Calculations on C12H16N6O10 in No. 2 with r2SCAN+rVV10 shifted to the HSE06 gap yield a long-wavelength index of refraction of 1.74, a high-frequency relative permittivity of 3.03, a refractive index at 589 nm of 1.77, a static electronic birefringence of 0.371, a birefringence Δn at 589 nm of 0.403 and an Abbe no. of 30.
With r2SCAN shifted to the HSE06 gap, we obtain for AgSnGeO5 in C2/c a long-wavelength index of refraction of 2.13, a high-frequency relative permittivity of 4.54, a refractive index at 589 nm of 2.53, a static electronic birefringence of 0.378, a birefringence Δn at 589 nm of 0.866 and a lowest photon energy with direct absorption coefficient α_dir ≥ 1 μm⁻¹ of 2.27 eV.
Calculations on MgNiF4 in No. 109 with r2SCAN+U shifted to the HSE06 gap yield a long-wavelength index of refraction of 1.47, a high-frequency relative permittivity of 2.15, a refractive index at 589 nm of 1.47, a static electronic birefringence of 0.022, a birefringence Δn at 589 nm of 0.022 and an Abbe no. of 86.
Calculations on Rb3Li2UCl9 in No. 164 with r2SCAN+U shifted to the HSE06 gap yield a long-wavelength index of refraction of 1.66, a high-frequency relative permittivity of 2.76, a refractive index at 589 nm of 1.68, a static electronic birefringence of 0.007, a birefringence Δn at 589 nm of 0.008 and an Abbe no. of 39.
With r2SCAN+rVV10 shifted to the HSE06 gap, we obtain for Ga2SnCl8 in No. 12 a long-wavelength index of refraction of 1.86, a high-frequency relative permittivity of 3.46, a refractive index at 589 nm of 1.91, a static electronic birefringence of 0.094, a birefringence Δn at 589 nm of 0.103 and an Abbe no. of 23.
With r2SCAN+rVV10 shifted to the HSE06 gap, we obtain for phosphammite ((NH4)2HPO4) a long-wavelength index of refraction of 1.52, a high-frequency relative permittivity of 2.31, a refractive index at 589 nm of 1.53, a static electronic birefringence of 0.020, a birefringence Δn at 589 nm of 0.020 and an Abbe no. of 82. In experiments on (NH4)2HPO4 (P21/c), the refractive index is 1.53 (monoclinic, at 589 nm).
With r2SCAN+rVV10 shifted to the HSE06 gap, we obtain for SrSn2GeBr8 in No. 10 a long-wavelength index of refraction of 2.25, a high-frequency relative permittivity of 5.05, a refractive index at 589 nm of 2.43, a static electronic birefringence of 0.044, a birefringence Δn at 589 nm of 0.100 and a lowest photon energy with direct absorption coefficient α_dir ≥ 1 μm⁻¹ of 2.95 eV.
With r2SCAN shifted to the HSE06 gap, we obtain for Gd2HfO5 in Cmcm a long-wavelength index of refraction of 1.90, a high-frequency relative permittivity of 3.59, a refractive index at 589 nm of 1.93, a static electronic birefringence of 0.038, a birefringence Δn at 589 nm of 0.041 and an Abbe no. of 44.